Simulation summary

* monoclinic Cd3O2Cl2 (P21/c), n-type carriers: HSE06+SOC Seebeck coefficient S at T = 600 K and doping concentration 1e+18 cm⁻³ -409 μV K⁻¹, Seebeck coefficient S at T = 600 K and doping concentration 1e+19 cm⁻³ -218 μV K⁻¹, Seebeck coefficient S at T = 600 K and doping concentration 1e+20 cm⁻³ -72 μV K⁻¹
* Zr2TiNi3PdAs4 (Pm), holes: r2SCAN+SOC (remark: The undoped crystal's own electrons and holes change the coefficient by 10 μV/K or more up to 10²⁰ per cm³ at 300 K, up to 10²¹ at 600 K and up to 10²¹ at 900 K, and the second set's often at heavier doping and lower temperature too. Those values, of which some even have their sign reversed, hang on the overlap, and on giving electrons and holes the same relaxation time. r2SCAN can close a real gap. HSE06 gives these bands no gap) Seebeck coefficient S at T = 600 K and doping concentration 1e+18 cm⁻³ -10 μV K⁻¹, Seebeck coefficient S at T = 600 K and doping concentration 1e+19 cm⁻³ -9 μV K⁻¹, Seebeck coefficient S at T = 600 K and doping concentration 1e+20 cm⁻³ -3 μV K⁻¹, Seebeck coefficient S at T = 600 K and doping concentration 1e+21 cm⁻³ 32 μV K⁻¹